Computed values

r2SCAN gives UHf4N6 (space group Cmcm, #63) a unit cell volume (44 atoms) of 546.9 Å³.

MACE-MPA-0 (machine-learned potential) gives Ti2TaMo5 (space group P4/mmm) a unit cell volume (16 atoms) of 258.1 Å³.